Simulation summary

At the DFT (r2SCAN) level, Ag2ScGaS4 (space group I-4) shows a r2SCAN gap without the coupling of 2.10 eV.

At the r2SCAN+rVV10 level, rhombohedral platinum telluride Pt2Te3 (space group R-3m) shows a reflectance (450 nm) of 56 %, a reflectance (550 nm) of 67 %, a reflectance (633 nm) of 66 % and a reflectance (650 nm) of 65 %.

According to DFT (r2SCAN), a neutral Se_Te center (site 2 of 4) in monoclinic Hg6ZnSe3Te4 (space group Cm) (supercell of 42 atoms) has a mean outward shift of the defect site's first shell of neighbours of -0.124 Å and a largest shift of a host atom of 0.173 Å.

According to DFT (r2SCAN), cubic vanadium silicide VSi (space group P213) has a nearest neighbours (V–Si) of 2.38 Å.

At the DFT (r2SCAN) level, rhombohedral copper manganese chromium selenide CuMn3Cr8Se16 (space group R3m) shows a site moments (Cu) of -0.16 μB.

At the r2SCAN with spin–orbit coupling level, tetragonal rubidium calcium bromide Rb4Ca3Br10 (space group I4/mmm) shows a valence spin splitting of 0.00 meV, a valence spin splitting coefficient α of 0.00 eV Å, a conduction spin splitting of 0.00 meV and a conduction spin splitting coefficient α of 0.00 eV Å.

According to hybrid DFT (HSE06), F on O's site next to interstitial O in HfO2 (space group Pca21) (remark: F_O–O_i(-1) has rearranged away from the named sites) has a binding energy (positive if they attract) (F_O(+1) + O_i(-2) → F_O–O_i(-1)) of 1.08 eV.

At the r2SCAN with HSE06's shift level, melt-quenched amorphous Ge32As27Te27S14 (at.%) (remark: a learned potential made the glass) shows a refractive index at 1550 nm of 3.920.

At the DFT (r2SCAN) level, the (0001) surface of Mn3CrS6 (space group R-3) (ending in half a plane of Cr over 3 S) shows a tensile surface stress averaged over directions of 0.3 N/m.

At the DFT (r2SCAN) level, CaPd4Cu2 (space group I4/mmm) shows an absorption of a small sphere in water (400 to 700 nm) of 19 μm²/μm³ and an absorption of a small sphere in water (700 to 1350 nm) of 6.7 μm²/μm³.

At the r2SCAN+rVV10 level, tetragonal barium platinum bromide BaPtBr4 (space group I-4m2) shows a field gradient Vzz (Ba) of -3.15 ×10²¹ V/m², a field gradient's asymmetry (Ba) of 0.00, a quadrupole coupling size (Ba) of 17.9 MHz, a highest NQR line (Ba) of 8.97 MHz, a field gradient Vzz (Br) of 40.4 ×10²¹ V/m² and a field gradient's asymmetry (Br) of 0.45.

At the DFT (r2SCAN) level, GaAm2SbO7 (space group Imma) shows a field gradient Vzz (Ga) of -5.04 ×10²¹ V/m², a field gradient's asymmetry (Ga) of 0.57, a quadrupole coupling size (Ga) of 20.8 MHz, a highest NQR line (Ga) of 11.0 MHz, a field gradient Vzz (Sb) of 12.7 ×10²¹ V/m² and a field gradient's asymmetry (Sb) of 0.29.

At the hybrid DFT (HSE06) level, cubic KRaEuWO6 (space group F-43m) shows a theoretical band gap of 3.19 eV.

According to r2SCAN+U, monoclinic Li2CoMn(PO4)2 (space group P21/m) has a Neel temperature of 35 K, a mean field temperature of 50 K, a Curie Weiss temperature of -46 K, a magnon bandwidth of 8.8 meV, a fastest magnon speed of 2.5 km/s and a slowest magnon speed of 1.6 km/s.

According to r2SCAN+rVV10, orthorhombic barium yttrium copper telluride BaYCuTe3 (space group Cmcm) (T/K = 300) has a frequency below which heat is carried (50%) of 36 cm-1 and a frequency below which heat is carried (90%) of 102 cm-1.

According to BEEF-vdW, trigonal NbTaSi2C4 (space group P3m1) (-1.6% uniaxial strain parallel to [11-20]) has a volume of 12.3 Å³/atom.